DFT results

| Crystal | Space group | Theory | E(VB) − E(VB−1) in the spin channel of the valence-band maximum [eV] |
|---|---|---|---|
| SrCuAtO6 | P312 | DFT (r2SCAN) | 0.01 |